First-principles data

We ran LAK on tetragonal ordered Hf₀.₅Zr₀.₅C (space group P4/mmm, #123) and found that its unit cell volume is 52.04 Å³ and its number of atoms in the cell is 4.
We ran PET-OMAD-S (machine-learned potential) on MgPb2S3 (space group Pmn21) and found that its cell volume V is 287.6 Å³ and its number of atoms in the cell is 12.
We ran optB88-vdW on hexagonal Zn₃SeC₃ (space group P6̄m2, #187) and found that its conventional cell volume (Z = 1) is 95.34 Å³.
When hexagonal ScH₂Cl₃ (space group P6₃/mmc, #194) is calculated with r2SCAN+rVV10, the cell volume V (12 atoms) is 269.4 Å³ and the volume per atom is 22.45 Å³.
We ran PBE on tetragonal Sr₆CN₂Se (space group P4/mmm, #123) and found that its unit cell volume is 257.9 Å³ and its number of formula units Z is 1.
We ran r2SCAN+D3(BJ) on hexagonal Te₂Se (space group P6₃mc, #186) and found that its volume of the conventional unit cell is 182.2 Å³, its number of atoms in the cell is 6 and its volume per atom is 30.37 Å³.
We ran rMS-RPBEl on A15 V3Ir (space group Pm-3n) and found that its unit cell volume is 107.6 Å³ and its number of atoms in the cell is 8.
When monoclinic HfTi₃C₄ (space group C2/m, #12) is calculated with PET-OMat-S (machine-learned potential), the conventional cell volume is 173.3 Å³ and the number of formula units Z is 2.
We ran r²SCAN on orthorhombic Ba₃NiSn₄ (space group Pmmn, #59) and found that its conventional cell volume (16 atoms) is 527.7 Å³ and its volume per atom is 32.98 Å³.
We ran MS2 on tetragonal PbGe₃ (space group P4̄m2, #115) and found that its volume of the conventional unit cell is 106.8 Å³, its number of atoms in the cell is 4 and its volume per atom is 26.71 Å³.
We ran PBEsol on orthorhombic PdAg₅ (space group Cmmm, #65) and found that its unit cell volume is 194.8 Å³ and its number of atoms in the cell is 12.
When monoclinic K₃Tl₄I₈ (space group C2/m, #12) is calculated with r2SCAN+rVV10, the unit cell volume is 1336 Å³ and the number of atoms in the cell is 30.
When monoclinic ordered Ba₀.₅Sr₀.₅Sn₂ (space group P2/m, #10) is calculated with r²SCAN, the cell volume V is 207.1 Å³, the number of atoms in the cell is 6 and the volume per atom is 34.52 Å³.
We ran r²SCAN on orthorhombic Ir₆Rh₆Ti₃Al (space group Fmm2, #42) and found that its volume of the unit cell (64 atoms) is 899.4 Å³.
We ran PBE on monoclinic ZrPtSb₂Cl₂ (space group P2/m, #10) and found that its volume of the conventional unit cell is 157.2 Å³, its number of atoms in the cell is 6 and its volume per atom is 26.20 Å³.
We ran SevenNet-l3i5 (machine-learned potential) on tetragonal NaFeBr₄ (space group P4/mmm, #123) and found that its volume of the conventional unit cell is 196.4 Å³ and its number of atoms in the cell is 6.
When monoclinic Ag₂BiAsO₆ (space group C2, #5) is calculated with LDA, the unit cell volume is 263.5 Å³, the number of formula units Z is 2 and the volume per atom is 13.17 Å³.
When monoclinic Bi₄PO₄Cl (space group C2/m, #12) is calculated with PBEsol, the conventional cell volume is 364.1 Å³ and the number of atoms in the cell is 20.
When monoclinic yttrium fluorosulfide (space group C2/m, #12) is calculated with HSE06, the unit-cell volume (12 atoms) is 233.0 Å³.
When trigonal Ga₃NAs₂ (space group P3m1, #156) is calculated with PBEsol, the unit cell volume (6 atoms) is 112.5 Å³.
We ran r²SCAN on CrCo2Ni (space group P4/mmm) and found that its volume of the unit cell is 44.44 Å³ and its number of formula units Z is 1.
We ran r2SCAN+rVV10 on KTlSiTe2Se (space group C2/m) and found that its volume of the unit cell is 813.1 Å³ and its number of atoms in the cell is 24.
When tetragonal ordered Sn₀.₅Si₀.₅C (space group P4̄m2, #115) is calculated with LDA, the cell volume V (4 atoms) is 49.80 Å³.
When Pd2CdAl (space group P4/mmm) is calculated with r²SCAN, the volume of the unit cell is 62.24 Å³ and the number of formula units Z is 1.
When orthorhombic yttrium orthoaluminate is calculated with PBEsol, the unit cell volume (Z = 4) is 202.6 Å³.
When Cs3MnCl6 (space group I4/mmm) is calculated with r2SCAN+U+rVV10, the unit-cell volume (Z = 2) is 695.8 Å³.
When trigonal HgZn₅Se₂Te₄ (space group P3m1, #156) is calculated with HSE06, the cell volume V is 335.9 Å³ and the number of formula units Z is 1.
We ran r²SCAN on rhombohedral Ga₂(TeO₃)₃·3H₂O (space group R3c, #161) and found that its conventional cell volume (hexagonal axes, 138 atoms) is 1537 Å³.
When rhombohedral LaAu₈Bi₃ (space group R3m, #160) is calculated with r²SCAN, the unit cell volume (hexagonal axes, 36 atoms) is 787.7 Å³.
We ran PBEsol on Sr3Cu2Sc2O5S2 (space group I4/mmm) and found that its unit cell volume is 418.6 Å³ and its number of atoms in the cell is 28.
When monoclinic Sc₇Hf₁₂TiMo₄N₂₄ (space group C2, #5) is calculated with r²SCAN, the unit cell volume is 1072 Å³ and the number of formula units Z is 2.
We ran r²SCAN on tetragonal dimanganese arsenide (space group P4/nmm, #129) and found that its cell volume V (6 atoms) is 94.16 Å³.